[r²SCAN shifted to the HSE06 gap] Cs2HAsO4·2H2O (P21/c): lowest photon energy with direct absorption coefficient α_dir ≥ 1 μm⁻¹ = 6.66 eV, calculated E_onset − E_g = 0.59 eV, lowest photon energy with direct absorption coefficient α_dir ≥ 10 μm⁻¹ = 7.20 eV, direct contribution to the absorption coefficient at 589 nm = 0.00 per μm, ideal PCE at 0.5 μm absorber thickness (direct transitions only) = 0.0 %
[r²SCAN shifted to the HSE06 gap] orthorhombic KPd2F5 (Pnma): lowest photon energy with direct absorption coefficient α_dir ≥ 1 μm⁻¹ = 2.83 eV, calculated E_onset − E_g = 0.09 eV, lowest photon energy with direct absorption coefficient α_dir ≥ 10 μm⁻¹ = 3.87 eV, direct contribution to the absorption coefficient at 589 nm = 0.00 per μm, ideal PCE at 0.5 μm absorber thickness (direct transitions only) = 6.1 %
[r²SCAN shifted to the HSE06 gap] rhombohedral CsCa(NO2)3 (R3): lowest photon energy with direct absorption coefficient α_dir ≥ 1 μm⁻¹ = 4.72 eV, calculated E_onset − E_g = 0.06 eV, lowest photon energy with direct absorption coefficient α_dir ≥ 10 μm⁻¹ = 5.89 eV, direct contribution to the absorption coefficient at 589 nm = 0.00 per μm, ideal PCE at 0.5 μm absorber thickness (direct transitions only) = 0.0 %
[r²SCAN shifted to the HSE06 gap] hexagonal yttrium indium oxide (YInO3) (P63cm): lowest photon energy with direct absorption coefficient α_dir ≥ 1 μm⁻¹ = 3.91 eV, calculated E_onset − E_g = 0.34 eV, lowest photon energy with direct absorption coefficient α_dir ≥ 10 μm⁻¹ = 4.55 eV, direct contribution to the absorption coefficient at 589 nm = 0.00 per μm, ideal PCE at 0.5 μm absorber thickness (direct transitions only) = 0.1 %
[r²SCAN+U+rVV10 shifted to the HSE06 gap] monoclinic Na2Mn2(C2O4)3·2H2O (P21/c): lowest photon energy with direct absorption coefficient α_dir ≥ 1 μm⁻¹ = 4.19 eV, calculated E_onset − E_g = 0.13 eV, lowest photon energy with direct absorption coefficient α_dir ≥ 10 μm⁻¹ = 5.83 eV, direct contribution to the absorption coefficient at 589 nm = 0.00 per μm, ideal PCE at 0.5 μm absorber thickness (direct transitions only) = 0.0 %
[r²SCAN+rVV10 shifted to the HSE06 gap] monoclinic C8H8Br2 (P21/c): lowest photon energy with direct absorption coefficient α_dir ≥ 1 μm⁻¹ = 4.07 eV, calculated E_onset − E_g = 0.14 eV, lowest photon energy with direct absorption coefficient α_dir ≥ 10 μm⁻¹ = 4.13 eV, direct contribution to the absorption coefficient at 589 nm = 0.00 per μm, ideal PCE at 0.5 μm absorber thickness (direct transitions only) = 0.0 %
[r²SCAN+U shifted to the HSE06 gap] monoclinic Ca2MnPaO6 (P21/c): lowest photon energy with direct absorption coefficient α_dir ≥ 1 μm⁻¹ = 3.65 eV, calculated E_onset − E_g = 0.17 eV, lowest photon energy with direct absorption coefficient α_dir ≥ 10 μm⁻¹ = 4.58 eV, direct contribution to the absorption coefficient at 589 nm = 0.00 per μm, ideal PCE at 0.5 μm absorber thickness (direct transitions only) = 0.5 %
[r²SCAN+U shifted to the HSE06 gap] trigonal BaCdNiF6 (P-31c): lowest photon energy with direct absorption coefficient α_dir ≥ 1 μm⁻¹ = 6.40 eV, calculated E_onset − E_g = 0.85 eV, lowest photon energy with direct absorption coefficient α_dir ≥ 10 μm⁻¹ = 7.48 eV, direct contribution to the absorption coefficient at 589 nm = 0.00 per μm, ideal PCE at 0.5 μm absorber thickness (direct transitions only) = 0.0 %
[r²SCAN shifted to the HSE06 gap+SOC] triclinic BiC3N3H6S6 (P-1): lowest photon energy with direct absorption coefficient α_dir ≥ 1 μm⁻¹ = 2.84 eV, calculated E_onset − E_g = 0.08 eV, lowest photon energy with direct absorption coefficient α_dir ≥ 10 μm⁻¹ = 3.00 eV, direct contribution to the absorption coefficient at 589 nm = 0.00 per μm, ideal PCE at 0.5 μm absorber thickness (direct transitions only) = 6.2 %
[r²SCAN+U shifted to the HSE06 gap] rhombohedral Cd2FeSbO6 (R3): lowest photon energy with direct absorption coefficient α_dir ≥ 1 μm⁻¹ = 3.71 eV, calculated E_onset − E_g = 0.85 eV, lowest photon energy with direct absorption coefficient α_dir ≥ 10 μm⁻¹ = 4.06 eV, direct contribution to the absorption coefficient at 589 nm = 0.00 per μm, ideal PCE at 0.5 μm absorber thickness (direct transitions only) = 0.8 %
[r²SCAN shifted to the HSE06 gap] hexagonal PrP3O9·3H2O (P-6) (remark: 4f levels left out): lowest photon energy with direct absorption coefficient α_dir ≥ 1 μm⁻¹ = 8.01 eV, calculated E_onset − E_g = 0.65 eV, lowest photon energy with direct absorption coefficient α_dir ≥ 10 μm⁻¹ = 8.85 eV, direct contribution to the absorption coefficient at 589 nm = 0.00 per μm, ideal PCE at 0.5 μm absorber thickness (direct transitions only) = 0.0 %
[r²SCAN+rVV10 shifted to the HSE06 gap] RbNaTl2I4 (P2/m): lowest photon energy with direct absorption coefficient α_dir ≥ 1 μm⁻¹ = 3.86 eV, calculated E_onset − E_g = 0.40 eV, lowest photon energy with direct absorption coefficient α_dir ≥ 10 μm⁻¹ = 4.47 eV, direct contribution to the absorption coefficient at 589 nm = 0.00 per μm, ideal PCE at 0.5 μm absorber thickness (direct transitions only) = 0.6 %
[r²SCAN shifted to the HSE06 gap+SOC] monoclinic lead thiocyanate (Pb(SCN)2) (C2/c): lowest photon energy with direct absorption coefficient α_dir ≥ 1 μm⁻¹ = 3.08 eV, calculated E_onset − E_g = 0.10 eV, lowest photon energy with direct absorption coefficient α_dir ≥ 10 μm⁻¹ = 3.27 eV, direct contribution to the absorption coefficient at 589 nm = 0.00 per μm, ideal PCE at 0.5 μm absorber thickness (direct transitions only) = 3.5 %
[r²SCAN+rVV10 shifted to the HSE06 gap] tetragonal dicesium disulfide (Cs2S2) (P41212): lowest photon energy with direct absorption coefficient α_dir ≥ 1 μm⁻¹ = 3.30 eV, calculated E_onset − E_g = 0.14 eV, lowest photon energy with direct absorption coefficient α_dir ≥ 10 μm⁻¹ = 4.17 eV, direct contribution to the absorption coefficient at 589 nm = 0.00 per μm, ideal PCE at 0.5 μm absorber thickness (direct transitions only) = 2.3 %
[r²SCAN+U shifted to the HSE06 gap] MgInUCl6 (P-31c): lowest photon energy with direct absorption coefficient α_dir ≥ 1 μm⁻¹ = 3.07 eV, calculated E_onset − E_g = 0.02 eV, lowest photon energy with direct absorption coefficient α_dir ≥ 10 μm⁻¹ = 3.40 eV, direct contribution to the absorption coefficient at 589 nm = 0.00 per μm, ideal PCE at 0.5 μm absorber thickness (direct transitions only) = 3.7 %
[r²SCAN shifted to the HSE06 gap] monoclinic Li2U4W4O25 (C2/c): lowest photon energy with direct absorption coefficient α_dir ≥ 1 μm⁻¹ = 4.00 eV, calculated E_onset − E_g = 0.12 eV, lowest photon energy with direct absorption coefficient α_dir ≥ 10 μm⁻¹ = 4.33 eV, direct contribution to the absorption coefficient at 589 nm = 0.00 per μm, ideal PCE at 0.5 μm absorber thickness (direct transitions only) = 0.0 %
[r²SCAN shifted to the HSE06 gap] trigonal Li14P2O3N6 (P-3): lowest photon energy with direct absorption coefficient α_dir ≥ 1 μm⁻¹ = 5.34 eV, calculated E_onset − E_g = 0.15 eV, lowest photon energy with direct absorption coefficient α_dir ≥ 10 μm⁻¹ = 5.60 eV, direct contribution to the absorption coefficient at 589 nm = 0.00 per μm, ideal PCE at 0.5 μm absorber thickness (direct transitions only) = 0.0 %